Simulation summary

r2SCAN gives α-Ta2C (P-3m1) (-4.5% biaxial strain in the (10-10) plane) an average DOS within approximately ±0.2 eV of the Fermi level of 0.194 states/eV per atom, a total energy per atom referenced to zero strain of 104.6 meV/atom and a mean biaxial stress (tension positive) of -28.55 GPa. r2SCAN predicts that CoWAs2 (P63/mmc) has an average DOS within approximately ±0.2 eV of the Fermi level of 0.500 states/eV per atom. AM05 gives Ni5GaP (P4/mmm) (biaxially strained by +1.6% in the (100) plane) an average DOS within approximately ±0.2 eV of the Fermi level of 0.192 states/eV per atom. HSE06 predicts that the (110) surface of VMo8 (I4/mmm) (13.2 Å film) has an average DOS within approximately ±0.2 eV of the Fermi level of 0.536 states/eV per atom. AM05 predicts that Ir3Au (R-3m) (biaxially strained by -1% in the (0001) plane) has an average DOS within approximately ±0.2 eV of the Fermi level of 0.922 states/eV per atom and a mean carrier speed at the Fermi energy of 5.174 10⁵ m/s. PBEsol gives La3NiAg2 (P4/mmm) (in the Y3NiAg2 lattice) an average DOS within approximately ±0.2 eV of the Fermi level of 1.072 states/eV per atom. PBEsol predicts that CaMgGa4 (P6/mmm) (in the SrMgGa4 lattice) has an average DOS within approximately ±0.2 eV of the Fermi level of 0.404 states/eV per atom. r2SCAN predicts that Ag9Cu (P4/m) (biaxially strained by -1.5% in the (100) plane) has an average DOS within approximately ±0.2 eV of the Fermi level of 0.259 states/eV per atom, a total energy per atom referenced to zero strain of 2.653 meV/atom and a mean biaxial stress (tension positive) of -1.694 GPa. r²SCAN+rVV10 gives CaLaAu2 (Fm-3m) an average DOS within approximately ±0.2 eV of the Fermi level of 0.660 states/eV per atom and a mean carrier speed at the Fermi energy of 5.800 10⁵ m/s. rVV10 predicts that NbWSSe3 (P3m1) has an average DOS within approximately ±0.2 eV of the Fermi level of 0.565 states/eV per atom, a polycrystalline shear modulus in the Voigt-Reuss-Hill approximation of 27.32 GPa, a Young's modulus (Voigt–Reuss–Hill average) of 69.45 GPa, an elastic constant C11 of 160.7 GPa, an elastic constant C12 of 44.31 GPa and an elastic constant C13 of 13.11 GPa. HSE06 predicts that a (10-10)-oriented film of MgZrAl (thickness: approx. 14 Å, indexing: ordered cell, substitution: Si for outermost Al) (remark: doubtful: the average over energy may be far from the value at the Fermi level itself, and can even change the other way) has an average DOS within approximately ±0.2 eV of the Fermi level of 0.436 states/eV per atom. LDA predicts that FeP (Cmcm) has an average DOS within approximately ±0.2 eV of the Fermi level of 0.649 states/eV per atom and a mean carrier speed at the Fermi energy of 3.251 10⁵ m/s.